DFT results

Sc2Zr (Cmcm, #63) was studied in DFT-r2SCAN, where its modulus of the zirconium nuclear quadrupole coupling e²Qq/h equals 19.0 MHz and its frequency of the uppermost Zr NQR line equals 5.62 MHz. Zr(HPO3)2 (P-3, #147) was studied in r²SCAN+rVV10, where its modulus of the oxygen nuclear quadrupole coupling e²Qq/h equals 5.35 MHz and its frequency of the uppermost O NQR line equals 1.61 MHz. BaIrIn (P21/c) was studied in DFT-r2SCAN, where its modulus of the indium nuclear quadrupole coupling e²Qq/h equals 529 MHz and its frequency of the uppermost In NQR line equals 87.5 MHz. Within r²SCAN+rVV10, LaCu2Sb2O4Te2 (I4/mmm, #139) is found to have a modulus of the copper nuclear quadrupole coupling e²Qq/h of 3.63 MHz, a frequency of the uppermost Cu NQR line of 1.81 MHz, a Sb-site V_zz of -18.9 ×10²¹ V/m², a η_Q(Sb) of 0.00, a modulus of the antimony nuclear quadrupole coupling e²Qq/h of 248 MHz and a frequency of the uppermost Sb NQR line of 74.4 MHz. C12H26Br2N2O2 (P-1) was studied in r²SCAN+rVV10, where its modulus of the nitrogen nuclear quadrupole coupling e²Qq/h equals 1.08 MHz, its frequency of the uppermost N NQR line equals 1.05 MHz, its Br-site V_zz equals -3.32 ×10²¹ V/m², its η_Q(Br) equals 0.71, its modulus of the bromine nuclear quadrupole coupling e²Qq/h equals 24.8 MHz and its frequency of the uppermost Br NQR line equals 13.4 MHz. Sc2Co5AlB2 (P4/mbm, #127) was studied in DFT-r2SCAN, where its modulus of the aluminum nuclear quadrupole coupling e²Qq/h equals 3.89 MHz, its frequency of the uppermost Al NQR line equals 1.17 MHz, its B-site V_zz equals 0.18 ×10²¹ V/m², its η_Q(B) equals 0.35, its modulus of the boron nuclear quadrupole coupling e²Qq/h equals 0.180 MHz and its frequency of the uppermost B NQR line equals 0.092 MHz. Within DFT-r2SCAN, Sc2Mo2Ge2C (C2/m, #12) is found to have a modulus of the molybdenum nuclear quadrupole coupling e²Qq/h of 6.62 MHz, a frequency of the uppermost Mo NQR line of 1.98 MHz, a Ge-site V_zz of 9.24 ×10²¹ V/m², a η_Q(Ge) of 0.37, a modulus of the germanium nuclear quadrupole coupling e²Qq/h of 43.8 MHz and a frequency of the uppermost Ge NQR line of 7.22 MHz. Within r²SCAN+U, Na2Ni(CO3)(SO4) (P21/m) is found to have a modulus of the sulfur nuclear quadrupole coupling e²Qq/h of 1.72 MHz and a frequency of the uppermost S NQR line of 0.860 MHz.